Computed values

triclinic C18H20Li2O12 in P-1 / r2SCAN+rVV10 / occupation n_1s per H atom: 0.6 / centroid of the occupied H 1s PDOS (E_VBM = 0): -5.96 eV / occupation n_2p per C atom: 2.5 / centroid of the occupied C 2p PDOS (E_VBM = 0): -5.31 eV / occupation n_2p per O atom: 4.7 / centroid of the occupied O 2p PDOS (E_VBM = 0): -4.26 eV
GaAs, substitutional sulfur on the arsenic site neighboring substitutional tellurium on the arsenic site / HSE (remark: the host may rearrange around S_As–Te_As(0); shallow levels aren't counted) / lowest stable charge state: 0 e